Calculated properties

CsRbAu2Cd (Imm2) by DFT (PBE) -> unit cell volume 340.1 Å³, number of formula units Z 2
KNa2P (Fm-3m) by MN15 -> unit cell volume (16 atoms) 381.2 Å³
La3RhO6 (P21/c) by HSE06 hybrid DFT -> unit cell volume 562.8 Å³, number of formula units Z 4
CdZnGe2O6 (R-3) by HSE06 hybrid DFT -> unit cell volume (hexagonal axes) 635.4 Å³, number of atoms in the cell 60
Cs2Pd3Se4 (Fddd) by PET-OMAD-S (machine-learned potential) -> unit cell volume 2032 Å³, number of formula units Z 8
ScHf4Ir3Pt2Sn2Bi2Te (Imm2) by r2SCAN meta-GGA -> unit cell volume 647.7 Å³, number of atoms in the cell 30
Ba8Si3GeO16 (Pm) by HSE06 hybrid DFT -> unit cell volume 455.4 Å³, number of formula units Z 1
Hf5Cd4Al (P4/mmm) by DFT (PBEsol) -> unit cell volume 197.4 Å³, number of formula units Z 1, volume per atom 19.74 Å³
CdZn3Se4 (P3m1) by DFT (PBEsol) -> unit cell volume (8 atoms) 190.7 Å³
NdAuAl (P-62m) by DFT (PBEsol) -> unit cell volume (Z = 3) 192.1 Å³
Nb7Ni6 (R-3m) by DFT (PBE) -> unit cell volume (hexagonal axes) 568.6 Å³, number of atoms in the cell 39
Y2Pt3AuAl4 (P-4m2) by r2SCAN meta-GGA -> unit cell volume (Z = 1) 186.2 Å³, volume per atom 18.62 Å³
TaTiGe2Si2 (Amm2) by DFT-LDA -> unit cell volume (12 atoms) 177.9 Å³
Th2Al2C3 (Pnnm) by r2SCAN meta-GGA -> unit cell volume (Z = 2) 221.1 Å³
YBrCl2 (P1) by PET-OMAD-S+D3(BJ) (machine-learned potential) -> unit cell volume (Z = 2) 235.8 Å³, volume per atom 29.47 Å³
Ti3Mo3Al2 (R32) by r2SCAN meta-GGA -> unit cell volume (hexagonal axes) 376.7 Å³, number of atoms in the cell 24
ScWO4 (P-1) by r2SCAN meta-GGA -> unit cell volume (12 atoms) 137.9 Å³
Au2CuAgIn4Te8 (Amm2) by MS-PBEl -> unit cell volume (Z = 2) 1044 Å³, volume per atom 32.61 Å³
MgHf3N (Cmcm) by DFT (PBEsol) -> unit cell volume (Z = 4) 348.6 Å³, volume per atom 17.43 Å³
Bi3AlSi6O18 (P3) by r²SCANh -> unit cell volume 380.8 Å³, number of formula units Z 1, volume per atom 13.60 Å³
TlCuO2 (Cmcm) by r2SCAN meta-GGA -> unit cell volume 270.9 Å³, number of atoms in the cell 16
CuScS2 (P3m1) by r2SCAN meta-GGA -> unit cell volume (4 atoms) 72.44 Å³, volume per atom 18.11 Å³
Ca4LaYSe6 (C2/m) by DFT (PBEsol) -> unit cell volume 601.6 Å³, number of formula units Z 2
lonsdaleite (carbon) by r2SCAN meta-GGA -> unit cell volume (4 atoms) 22.62 Å³
Ba8Sr8Ca7GdTaMo7O48 (P1) by r2SCAN meta-GGA -> unit cell volume (Z = 1) 1151 Å³
LaPO4 (I41/amd) by MACE-MPA-0+D3(BJ) (machine-learned potential) -> unit cell volume 330.0 Å³, number of formula units Z 4
beta-erbium pyrosilicate by DFT (PBE) -> unit cell volume 287.5 Å³, number of formula units Z 2
ScTaO4 (I41/amd) by DFT (PBEsol) -> unit cell volume (24 atoms) 310.9 Å³
Ca4C3 (P6/mmm) by r2SCAN meta-GGA -> unit cell volume 387.2 Å³, number of formula units Z 2, volume per atom 27.66 Å³
MgFe2As2 (P-4m2) by r2SCAN meta-GGA -> unit cell volume 99.60 Å³, number of atoms in the cell 5
Y4Hf2TiSnO14 (C2/m) by DFT (PBEsol) -> unit cell volume (Z = 2) 547.9 Å³
KYCu2O4 (P4/mmm) by r²SCAN+U -> unit cell volume 104.3 Å³, number of atoms in the cell 8